B4MgMo [No. 191] by DFT-r2SCAN → interband imaginary permittivity ε″ at 3 eV 12, interband imaginary permittivity ε″ at 5 eV 7.5